formula	symmetry	method	remark	maximum on-site magnetic moment [μB]	saturation magnetic polarisation J<sub>s</sub> [T]	absolute spin polarisation at the Fermi level [%]	lowest energy among non-FM spin configurations, referenced to FM [meV per magnetic atom]	experimental value
ZnNbTi<sub>2</sub>	F-43m, #216	r²SCAN	the magnetic order is undecided	1.26	0.43	9	2	-
L21 GaMnNi<sub>2</sub>	-	r²SCAN	-	3.65	1.15	57	40	ordered moment 3.05 μB (for Mn, 220 K, powder neutron diffraction), saturation magnetisation 0.603 T (Heusler, 290 K)